DFT results

r2SCAN+rVV10 gives a-Hf0.89Y0.11O1.94 (remark: a learned potential made the glass; this method failed its lab check; its conductivities tend to be low) a Allen-Feldman thermal conductivity (100 K) of 0.426 W/(m K), a Allen-Feldman thermal conductivity (150 K) of 0.592 W/(m K), a Allen-Feldman thermal conductivity (200 K) of 0.718 W/(m K), a Allen-Feldman thermal conductivity (250 K) of 0.809 W/(m K), a Allen-Feldman thermal conductivity (400 K) of 0.956 W/(m K) and a Allen-Feldman thermal conductivity (500 K) of 1.00 W/(m K). r2SCAN+rVV10 gives amorphous Zr60La40 oxide (remark: a learned potential made the glass; this method failed its lab check; its conductivities tend to be low) a Allen-Feldman thermal conductivity (100 K) of 0.438 W/(m K), a Allen-Feldman thermal conductivity (150 K) of 0.601 W/(m K), a Allen-Feldman thermal conductivity (200 K) of 0.713 W/(m K), a Allen-Feldman thermal conductivity (250 K) of 0.788 W/(m K), a Allen-Feldman thermal conductivity (400 K) of 0.902 W/(m K) and a Allen-Feldman thermal conductivity (500 K) of 0.935 W/(m K). r2SCAN+rVV10 predicts that a-Ge0.15As0.21Te0.64 (remark: a learned potential made the glass; this method failed its lab check; its conductivities tend to be low) has a Allen-Feldman thermal conductivity (600 K) of 0.131 W/(m K). r2SCAN+rVV10 gives amorphous silicon calcium oxynitride (Ca/(Si+Ca) = 0.15, N/(N+O) = 0.52) (remark: a learned potential made the glass; this method failed its lab check; its conductivities tend to be low) a Allen-Feldman thermal conductivity (100 K) of 0.448 W/(m K), a Allen-Feldman thermal conductivity (150 K) of 0.679 W/(m K), a Allen-Feldman thermal conductivity (200 K) of 0.849 W/(m K), a Allen-Feldman thermal conductivity (250 K) of 0.974 W/(m K), a Allen-Feldman thermal conductivity (400 K) of 1.20 W/(m K) and a Allen-Feldman thermal conductivity (500 K) of 1.27 W/(m K). r2SCAN+rVV10 predicts that amorphous hafnium zirconium oxynitride (Zr/(Hf+Zr) = 0.38, N/(N+O) = 0.47) (remark: a learned potential made the glass; this method failed its lab check; its conductivities tend to be low) has a Allen-Feldman thermal conductivity (600 K) of 0.990 W/(m K). r2SCAN+rVV10 predicts that a-Ga0.17Te0.77Se0.06 (remark: a learned potential made the glass; this method failed its lab check; its conductivities tend to be low) has a Allen-Feldman thermal conductivity (100 K) of 0.124 W/(m K), a Allen-Feldman thermal conductivity (150 K) of 0.128 W/(m K), a Allen-Feldman thermal conductivity (200 K) of 0.130 W/(m K), a Allen-Feldman thermal conductivity (250 K) of 0.130 W/(m K), a Allen-Feldman thermal conductivity (400 K) of 0.131 W/(m K) and a Allen-Feldman thermal conductivity (500 K) of 0.131 W/(m K). r2SCAN+rVV10 predicts that amorphous Ge39S61 (remark: a learned potential made the glass; this method failed its lab check; its conductivities tend to be low) has a Allen-Feldman thermal conductivity (600 K) of 0.249 W/(m K). r2SCAN+rVV10 predicts that amorphous Zr50Ti33Bi17 oxide (remark: a learned potential made the glass; this method failed its lab check; its conductivities tend to be low) has a Allen-Feldman thermal conductivity (600 K) of 1.09 W/(m K). r2SCAN+rVV10 predicts that amorphous silicon lanthanum aluminum oxynitride (La/(Si+La+Al) = 0.24, Al/(Si+La+Al) = 0.16, N/(N+O) = 0.59) (remark: a learned potential made the glass; this method failed its lab check; its conductivities tend to be low) has a Allen-Feldman thermal conductivity (600 K) of 1.02 W/(m K). r2SCAN+rVV10 predicts that amorphous Sn42Ga38Zn20 oxide (remark: a learned potential made the glass; this method failed its lab check; its conductivities tend to be low) has a Allen-Feldman thermal conductivity (600 K) of 0.953 W/(m K). r2SCAN+rVV10 predicts that a-Si0.46Al0.31Mg0.23O1.61 (remark: a learned potential made the glass; this method failed its lab check; its conductivities tend to be low) has a Allen-Feldman thermal conductivity (100 K) of 0.484 W/(m K), a Allen-Feldman thermal conductivity (150 K) of 0.707 W/(m K), a Allen-Feldman thermal conductivity (200 K) of 0.865 W/(m K), a Allen-Feldman thermal conductivity (250 K) of 0.978 W/(m K), a Allen-Feldman thermal conductivity (400 K) of 1.17 W/(m K) and a Allen-Feldman thermal conductivity (500 K) of 1.23 W/(m K). r2SCAN+rVV10 predicts that amorphous zirconium lanthanum oxynitride (La/(Zr+La) = 0.46, N/(N+O) = 0.11) (remark: a learned potential made the glass; this method failed its lab check; its conductivities tend to be low) has a Allen-Feldman thermal conductivity (600 K) of 0.922 W/(m K). r2SCAN+rVV10 predicts that amorphous Al75Si25 oxynitride with 50% N (remark: a learned potential made the glass; this method failed its lab check; its conductivities tend to be low) has a Allen-Feldman thermal conductivity (600 K) of 1.81 W/(m K). r2SCAN+rVV10 gives a-Ti0.79La0.13Nb0.08O1.98 (remark: a learned potential made the glass; this method failed its lab check; its conductivities tend to be low) a Allen-Feldman thermal conductivity (100 K) of 0.482 W/(m K), a Allen-Feldman thermal conductivity (150 K) of 0.706 W/(m K), a Allen-Feldman thermal conductivity (200 K) of 0.871 W/(m K), a Allen-Feldman thermal conductivity (250 K) of 0.989 W/(m K), a Allen-Feldman thermal conductivity (400 K) of 1.18 W/(m K) and a Allen-Feldman thermal conductivity (500 K) of 1.24 W/(m K). r2SCAN+rVV10 gives a-Hf0.65La0.19Ti0.16O1.9 (remark: a learned potential made the glass; this method failed its lab check; its conductivities tend to be low) a Allen-Feldman thermal conductivity (600 K) of 0.965 W/(m K). r2SCAN+rVV10 gives a-Al0.66Y0.34O1.5 (remark: a learned potential made the glass; this method failed its lab check; its conductivities tend to be low) a Allen-Feldman thermal conductivity (100 K) of 0.468 W/(m K), a Allen-Feldman thermal conductivity (150 K) of 0.687 W/(m K), a Allen-Feldman thermal conductivity (200 K) of 0.850 W/(m K), a Allen-Feldman thermal conductivity (250 K) of 0.968 W/(m K), a Allen-Feldman thermal conductivity (400 K) of 1.16 W/(m K) and a Allen-Feldman thermal conductivity (500 K) of 1.23 W/(m K).